r2SCAN+rVV10 predicts that AgSb2F12 (P-1) has a cell volume (15 atoms) of 205.1 Å³.
PBE0 predicts that Dy₄BaRaO₈ (Pmc2₁, #26) has a cell volume of 441.3 Å³ and a number of formula units Z of 2.